Calculated properties

[r²SCAN with HSE06 band edges] NiB contact on Ga2AsSb(001) (remark: this method failed its lab check): φBn = 0.16 eV, φBp = 0.26 eV
[r²SCAN+rVV10 with HSE06 band edges] P6422 TaSi2(0001) on P-4m2 AlInAs2(100) [zincblende (110)] (remark: this method failed a lab check: a barrier's change between two metals on one substrate): φBn = 0.614 eV, φBp = 0.784 eV
[r²SCAN with HSE06 band edges] Nb contact on InAs(110) (remark: this method failed a lab check: a barrier's change between two contacts on one III–V crystal; this method failed a lab check: a barrier's change between two nitrides or other such compounds on Si or Ge): φBn = -0.27 eV, φBp = 0.52 eV
[r²SCAN with hybrid band edges] 4H-SiC–Zr0.6Ga0.4O1.1N0.47 interface (remark: a learned potential made the glass; this method failed a lab check: barrier for electrons): conduction-band offset ΔEc (insulator minus the semiconductor) = -0.175 eV
[r²SCAN+rVV10 with HSE06 band edges] cubic KBr(100) covered by tetragonal Ti5Si4(001) (remark: this method failed a lab check: a barrier's change between two metals on one substrate): φBn = 0.992 eV, φBp = 4.52 eV
[r²SCAN+rVV10 with HSE06 band edges] P63/mmc C(0001) on C2/c Y2SiO5(20-1) (remark: this method failed a lab check: a barrier's change between two metals on one substrate): φBn = 3.72 eV, φBp = 2.84 eV
[r²SCAN+rVV10 with HSE06 band edges] rhombohedral RbTbSe2(0001) covered by hexagonal CuS(0001) (remark: this method failed a lab check: a barrier's change between two metals on one substrate; 4f levels left out): φBn = 2.50 eV, φBp = 0.04 eV
[r²SCAN+rVV10 with HSE06 band edges] trigonal Li2ZrF6(10-11) covered by orthorhombic TiSi(001) (remark: this method failed a lab check: a barrier's change between two metals on one substrate): φBn = 0.80 eV, φBp = 8.18 eV
[r²SCAN+rVV10 with HSE06 band edges] WS2 monolayer in contact with TaS2 (remark: this method failed a lab check: a barrier's change between two contacts, against spectra): φBn = 1.98 eV, φBp = 0.0895 eV
[r²SCAN with HSE06 band edges] LaS on Si(001) (remark: this method failed its lab check): φBn = 0.32 eV, φBp = 0.80 eV
[r²SCAN+rVV10 with HSE06 band edges] rhombohedral MgB9N(0001) covered by rock-salt HoAs(100) (remark: this method failed a lab check: a barrier's change between two metals on one substrate; 4f levels left out): φBn = 1.20 eV, φBp = 1.16 eV
[r²SCAN with HSE06 band edges] Ti5Si3 contact on Si(111), with Pt segregation (remark: this method failed its lab check): φBn = 0.41 eV, φBp = 0.71 eV
[r²SCAN+rVV10 with HSE06 band edges] orthorhombic InPO4(010) covered by β′-NbRu(110) (remark: this method failed a lab check: a barrier's change between two metals on one substrate): φBn = 2.00 eV, φBp = 2.52 eV
[r²SCAN with HSE06 band edges] HfC contact on AlGaN2(000-1) (remark: this method failed its lab check): φBn = 1.81 eV, φBp = 2.38 eV
[r²SCAN+rVV10 with HSE06 band edges] trigonal HfS2(0001) covered by fcc Al(111) (remark: this method failed a lab check: a barrier's change between two metals on one substrate): φBn = 0.242 eV, φBp = 1.60 eV
[r²SCAN+rVV10 with HSE06 band edges] trigonal PtS2(0001) covered by trigonal SiTe2(0001) (remark: this method failed a lab check: a barrier's change between two metals on one substrate): φBn = 0.383 eV, φBp = 0.817 eV
[r²SCAN+rVV10 with HSE06 band edges] rhombohedral CsICl2(01-12) covered by orthorhombic TiSi(001) (remark: this method failed a lab check: a barrier's change between two metals on one substrate): φBn = 2.53 eV, φBp = 0.67 eV
[r²SCAN+rVV10 with HSE06 band edges] Fm-3m VN(100) on P-3m1 Ge2Sb2Te5(0001) (remark: this method failed a lab check: a barrier's change between two metals on one substrate): φBn = -0.17 eV, φBp = 0.50 eV
[r²SCAN with HSE06 band edges] ScSn2 contact on SiGe(110) (remark: this method failed its lab check): φBn = 0.52 eV, φBp = 0.52 eV
[r²SCAN+rVV10 with HSE06 band edges] Ga(010)/La-terminated La2SiO5(010) stack: φBn = 2.48 eV
[r²SCAN with HSE06 band edges] Ca contact on CdS(10-10) (remark: this method failed a lab check: a barrier's change between two contacts on one III–V crystal; this method failed a lab check: a barrier's change between two nitrides or other such compounds on Si or Ge): φBn = -0.256 eV, φBp = 2.42 eV
[r²SCAN with HSE06 band edges] La contact on InAlAs2(001) (remark: this method failed a lab check: a barrier's change between two contacts on one III–V crystal; this method failed a lab check: a barrier's change between two nitrides or other such compounds on Si or Ge): φBn = -0.00659 eV, φBp = 1.37 eV
[r²SCAN+rVV10 with HSE06 band edges] Ir(111)/anatase-structured TiO2(101) stack: φBn = 0.48 eV
[r²SCAN+rVV10 with HSE06 band edges] P4/nmm HfSiS(001) on Pnma Rb2ZnCl4(001) (remark: this method failed a lab check: a barrier's change between two metals on one substrate): φBn = 2.28 eV, φBp = 3.69 eV
[r²SCAN+rVV10 with HSE06 band edges] trigonal CaSb2O6(10-12) covered by C15 ZrW2(100) (remark: this method failed a lab check: a barrier's change between two metals on one substrate): φBn = 0.41 eV, φBp = 4.40 eV
[r²SCAN+rVV10 with HSE06 band edges] cubic CdS(111)A covered by hexagonal Ta2GaC(0001) (remark: this method failed a lab check: a barrier's change between two metals on one substrate): φBn = 0.16 eV, φBp = 1.95 eV
[r2SCAN meta-GGA] F_i at the NiSi(100)/Si(111) interface, 1.3×10¹⁴ atoms/cm² (remark: another sort of site lies lower; an idealized interface; this method failed its lab check): n-type SBH = 0.36 eV, hole Schottky barrier height = 0.41 eV
[HSE06 hybrid DFT] Al in place of Ge or Si at the interface of CoSi2(001) on Si0.5Ge0.5(001), 1.62×10¹⁴ per cm² (remark: an idealized interface; the same calculation in r2SCAN failed its lab check): n-type SBH = 0.77 eV, hole Schottky barrier height = 0.16 eV
[r²SCAN+rVV10 with HSE06 band edges] cubic CrN(100) covered by orthorhombic Y3Ge5(011) (remark: this method failed a lab check: a barrier's change between two metals on one substrate): φBn = 0.38 eV, φBp = 1.24 eV
[r²SCAN+rVV10 with HSE06 band edges] monoclinic Pb2O3(100) covered by cubic FeCo(110) (remark: this method failed a lab check: a barrier's change between two metals on one substrate): φBn = 0.930 eV, φBp = 1.06 eV
[r²SCAN with hybrid band edges] 4H-SiC–B0.6Tm0.4O1.5 interface (remark: a learned potential made the glass; this method failed a lab check: barrier for electrons; 4f levels left out): conduction-band offset ΔEc (insulator minus the semiconductor) = 1.616 eV
[r²SCAN with HSE06 band edges] MoSi2 contact on Si(110), with Sb segregation (remark: this method failed its lab check): φBn = 0.31 eV, φBp = 0.81 eV